[r²SCAN+U] Rb7Fe2F11 (space group I4/mmm): formation energy = -2.84 eV/atom
[r²SCAN+rVV10] NiMn2GeO6 (space group R3, #146): formation energy = -1.87 eV/atom
[r²SCAN+rVV10] Mo2TcO8 (space group C2/m): formation energy = -1.96 eV/atom
[r²SCAN+rVV10] KInZrBr6 (space group R3, #146): formation energy = -1.53 eV/atom
[rev-vdW-DF2] BaTe2 (space group I4/mcm): formation energy = -1.24 eV/atom
[r²SCAN] vlasovite (Na2ZrSi4O11) (space group C2/c, #15): formation energy = -3.01 eV/atom
[r²SCAN] PdBeAs (space group F-43m): formation energy = -0.19 eV/atom
[HSE] Ba2ScRuO6 (space group Fm-3m, #225): formation energy = -2.58 eV/atom
[r²SCAN] TiHfCN (space group P4/mmm, #123): formation energy = -1.53 eV/atom
[GGA-PBE] Pb2HfSnO6 (space group P4/mmm): formation energy = -1.96 eV/atom
[r²SCAN] PbBiAuF8 (space group I-4): formation energy = -1.95 eV/atom
[HSE] InS (space group Pnnm, #58): formation energy = -0.62 eV/atom [observed: formation enthalpy = -138.1 kJ/mol (298.15 K)]
[r²SCAN] MgTeO4 (space group P2/c, #13): formation energy = -1.77 eV/atom
[r²SCAN] Li2Al3Si (space group P-4m2, #115): formation energy = -0.08 eV/atom
[r²SCAN] Ti2In3 (space group P4/m, #83): formation energy = -0.20 eV/atom
[r²SCAN+rVV10] La4PI5 (space group Pmmn, #59): formation energy = -1.71 eV/atom
[r²SCAN+rVV10] BaAl4 (space group I4/mmm, #139): formation energy = -0.28 eV/atom [observed: formation enthalpy = -28 kcal/mol (298 K)]
[r²SCAN] YMg2Tl (space group P4/mmm, #123): formation energy = -0.28 eV/atom
[HSEsol] ordered BeTe0.25Se0.75 (space group I-42m, #121): formation energy = -0.82 eV/atom
[GGA-PBE] Ni6AlSe2 (space group I-4m2, #119), non-spin-polarized: formation energy = -0.29 eV/atom
[r²SCAN] CsLiBe2As2 (space group P-3m1, #164): formation energy = -0.50 eV/atom
[BLYP] TiTa3Al2C2 (space group P3m1, #156) (remark: doubtful: it includes the strain energy of another functional's geometry): formation energy = -0.60 eV/atom
[r²SCAN] CsTi2OTe2 (space group P4/mmm, #123): formation energy = -1.69 eV/atom
[r²SCAN] Mg2AuGa3 (space group R-3m, #166): formation energy = -0.16 eV/atom
[r²SCAN] CsHClF (space group Ima2): formation energy = -1.98 eV/atom
[TPSS] TaRuN (space group P4/nmm, #129) (remark: doubtful: it includes the strain energy of another functional's geometry): formation energy = -0.59 eV/atom
[GGA-PBE] CeTa4B4 (space group Pmmn): formation energy = -0.66 eV/atom
[GGA-PBEsol] PbCdSeTe (space group P3m1, #156) (remark: doubtful: it includes the strain energy of another functional's geometry): formation energy = -0.30 eV/atom
[r²SCAN] YCuC (space group P42/mmc, #131): formation energy = -0.27 eV/atom
[r²SCAN] LiNbVF6 (space group P42nm, #102): formation energy = -3.04 eV/atom
[SevenNet-0 (machine-learned potential)] AuCu3-type MgPd3: formation energy = -0.49 eV/atom
[r²SCAN+rVV10] La2SnCl2 (space group R-3m, #166): formation energy = -1.91 eV/atom